Simulation summary

We ran PBEsol on CaBAs (No. 12) and found that its unit-cell volume (12 atoms) is 246.3 Å³ and its volume per atom is 20.53 Å³.
We ran PBEsol, at 300 K with vibrations, on the crystal relaxed again in that on bcc rubidium and found that its unit-cell volume (2 atoms) is 184.2 Å³.
When Mo$_{3}$Co$_{2}$NiSi$_{3}$ (No. 156) is calculated with PBEsol, the unit-cell volume (Z = 1) is 125.9 Å³.
We ran r²SCAN on Si$_{3}$O$_{5}$Br$_{2}$ (No. 82) and found that its unit-cell volume is 1044 Å³, its number of atoms in the cell is 40 and its volume per atom is 26.11 Å³.
We ran rigid-ion Morse (force field) on MgZn2O3 (P-3m1) and found that its unit-cell volume is 55.24 Å³, its number of atoms in the cell is 6 and its volume per atom is 9.207 Å³.
When L10 FeNi is calculated with PET-OMat-S (machine-learned potential), the unit-cell volume is 22.39 Å³ and the number of atoms in the cell is 2.
When Sc$_{2}$Al (No. 194) is calculated with r²SCAN, the unit-cell volume (Z = 2) is 127.7 Å³.
We ran rev-vdW-DF2 on 1T-MnTe2 (P-3m1) and found that its unit-cell volume (3 atoms) is 75.22 Å³.
We ran r²SCAN on Zr$_{2}$NiRh$_{5}$ (No. 55) and found that its unit-cell volume is 237.1 Å³ and its number of atoms in the cell is 16.
We ran PBE on B20 chromium monosilicide and found that its unit-cell volume (Z = 4) is 96.88 Å³.
We ran r²SCAN+rVV10 on BiAl3Te6 (#2) and found that its unit-cell volume is 1340 Å³ and its number of formula units Z is 4.
We ran mBEEF on MgAl$_{2}$GeN$_{4}$ (No. 6) and found that its unit-cell volume is 87.59 Å³ and its number of atoms in the cell is 8.